## Mg2GaAl [P21/m]
r2SCAN results
heat of formation: -0.05 eV/atom